Computed values

Q: What does DFT-r2SCAN give for HfMo$_4$ [C2/m]?
A: The worst-axis ρ$_{0λ}$ is 11.4 ×10⁻¹⁶ Ω m².

Task: estimate the DFT-r2SCAN result for NaPuW$_2$O$_8$ [I$\bar{4}$].
Answer: shortest W–O bond length 1.79 Å, shortest Pu–O bond length 2.44 Å and shortest Na–O bond length 2.49 Å

Q: What does DFT-r2SCAN give for Sr2Mg5Zn4 [C2/m]?
A: The absorption cross section per unit volume of a small sphere in water from 400 to 700 nm is 20 μm²/μm³ and the absorption cross section per unit volume of a small sphere in water from 700 to 1350 nm is 4.5 μm²/μm³.

Task: estimate the HISS result for Ge$_2$C [I4$_1$/amd].
Answer: computed E$_g$ 0.00 eV

Q: What does BEEF-vdW give for a (100) slab of Na$_4$LiI$_5$ [Immm] (8.9-Å-thick slab)?
A: The VBM depth below vacuum is 5.97 eV.

Task: estimate the DFT-HSE06 result for RbMg$_4$As$_3$ [P4/mmm].
Answer: mean atomic volume 26.3 Å³ per atom

Task: estimate the DFT-r2SCAN result for Al on C's site next to a vacancy of C in C [Fd-3m].
Answer: binding energy for Al$_{\mathrm{C}}^{×}$ + V$_{\mathrm{C}}^{•}$ → (Al$_{\mathrm{C}}$–V$_{\mathrm{C}}$)$^{•}$ (> 0 is attractive) 7.09 eV, binding energy for Al$_{\mathrm{C}}^{×}$ + V$_{\mathrm{C}}^{×}$ → (Al$_{\mathrm{C}}$–V$_{\mathrm{C}}$)$^{×}$ (> 0 is attractive) 7.16 eV, binding energy for Al$_{\mathrm{C}}$′ + V$_{\mathrm{C}}^{×}$ → (Al$_{\mathrm{C}}$–V$_{\mathrm{C}}$)′ (> 0 is attractive) 6.73 eV and binding energy for Al$_{\mathrm{C}}$′ + V$_{\mathrm{C}}$′ → (Al$_{\mathrm{C}}$–V$_{\mathrm{C}}$)′′ (> 0 is attractive) 6.11 eV

Q: What does DFT-r2SCAN give for the (001) surface of Ta2Al [I41/amd] (19.4 Å film)?
A: The surface formation energy is 2.25 J/m^2.

Q: What does HSE06 + SOC give for conduction electrons in LiTlHPO$_3$ [C2]?
A: The thermopower S with 1e+18 carriers/cm³ at 900 K is -781 uV/K, the thermopower S with 1e+19 carriers/cm³ at 900 K is -583 uV/K, the thermopower S with 1e+20 carriers/cm³ at 900 K is -384 uV/K and the thermopower S with 1e+21 carriers/cm³ at 900 K is -184 uV/K.

Q: What does DFT-r2SCAN give for Sr2Au6ZnSn [C2/m]?
A: The avg. Im ε$_{inter}$ for λ from 800 to 2500 nm is 41.

Task: estimate the r2SCAN with HSE06's shift result for melt-quenched amorphous In$_6$Ge$_{30}$Se$_{64}$ (remark: a learned potential made the glass).
Answer: index of refraction at 1550 nm 2.580

Task: estimate the r2SCAN + SOC result for C18H12 [P21/c].
Answer: magnitude of the valence-band spin splitting 0.00 meV, valence-band spin-splitting coefficient α 0.00 eV Å, conduction-electron spin splitting 0.00 meV and conduction band spin splitting parameter α$_c$ 0.00 eV Å

As measured, MnAu4 (I4/m) has an ordered moment of 4.15 μB (for Mn, ordered alloy) and a saturation moment per atom of 0.83 μB (Ni4Mo type, 0 K, ordered state).
Task: estimate the DFT-r2SCAN result for MnAu$_4$ [I4/m].
Answer: max. atomic moment 4.29 μB, J$_s$ 0.60 T, magnitude of the spin polarisation of the Fermi-level density of states 5 % and ferromagnetic stabilization energy relative to the lowest competing magnetic order 21 meV per magnetic atom

Q: What does r2SCAN+U give for CoSn(PO$_4$)$_2$ [P2$_1$/m]?
A: The EFG tensor eigenvalue V$_{zz}$ for Co is 10.3 ×10²¹ V/m², the (V$_{xx}$ − V$_{yy}$)/V$_{zz}$ at the Co site is 0.41, the size of the Co NMR quadrupolar coupling C$_Q$ is 105 MHz, the highest-frequency Co NQR line is 22.1 MHz, the EFG tensor eigenvalue V$_{zz}$ for Sn is 8.24 ×10²¹ V/m² and the (V$_{xx}$ − V$_{yy}$)/V$_{zz}$ at the Sn site is 0.79.

Q: What does DFT-r2SCAN give for the (010) surface of ErFe4Si2 [Pnnm, no. 58]?
A: The surface formation energy is 2.09 J/m^2.

Q: What does PET-MAD-S 1.6 (machine-learned potential) give for Pd$_2$AgSn [Pmmm]?
A: The mean atomic volume is 16.9 Å³ per atom.

Q: What does r2SCAN+rVV10 give for MgP$_4$O$_{11}$ [P$\bar{1}$]?
A: The magnetization M is 0.00 μ_B/atom.

Task: estimate the r2SCAN+rVV10 result for C2H5ClCuO4 [P21/c].
Answer: conduction-band effective mass 14.00 m_0

Task: estimate the r2SCAN+rVV10 result for Pb5Se2I6 [C2/m].
Answer: conduction-band effective mass 0.45 m_0

Q: What does DFT-HSE06 give for Cs$_2$SrZn$_3$F$_{12}$ [R$\bar{3}$m]?
A: The maximum absolute site-projected moment within Zn spheres is 0.21 μB and the maximum absolute site-projected moment within F spheres is 0.15 μB.

Q: What does r2SCAN + SOC give for holes in Mg$_5$Pd$_{10}$Si$_{16}$ [F$\bar{4}$3m] (remark: The undoped crystal's own electrons and holes change the coefficient by 10 μV/K or more up to 10²¹ per cm³ at 300 K, up to 10²¹ at 600 K and up to 10²¹ at 900 K, and the second set's often at heavier doping and lower temperature too. Those values, of which some even have their sign reversed, hang on the overlap, and on giving electrons and holes the same relaxation time. HSE06 gives these bands no gap)?
A: The thermopower S with 1e+18 carriers/cm³ at 600 K is -51 uV/K, the thermopower S with 1e+19 carriers/cm³ at 600 K is -51 uV/K, the thermopower S with 1e+20 carriers/cm³ at 600 K is -48 uV/K and the thermopower S with 1e+21 carriers/cm³ at 600 K is 2 uV/K.

Task: estimate the DFT-r2SCAN result for ScZnAl$_2$ [P4/mmm].
Answer: λ$_{ep}$ 0.20, Σλ_ν/λ for the three lowest phonon branches (ν = 1–3) 28 %, superconducting T$_c$ 0.00 K, superconducting critical temperature T$_c$ (anisotropic calculation) 0.00 K, phonon-enhanced Sommerfeld coefficient 3.2 mJ/(K² mol of formula units) and density of states at the Fermi level for both spins 0.29 per eV per atom

Q: What does RPA@r2SCAN give for TaZnGa$_2$ [P4/mmm]?
A: The enthalpy of formation is -0.10 eV atom⁻¹.

Task: estimate the DFT-r2SCAN result for a (131) slab of NiPt$_5$ [Cmmm] (terminated by NiPt$_5$ over NiPt$_5$).
Answer: magnetic moment within the atomic spheres of the uppermost Ni atoms 1.25 μB